compound & space group & theory & result \\
\hline
MoGaF6 & Fm-3m & MACE-MPA-0 (machine-learned potential) & unit cell volume 514.5 Å³; number of atoms in the cell 32 \\
NbVRuAl & F-43m & DFT-PBE & cell volume 243.4 Å³; number of formula units Z 4 \\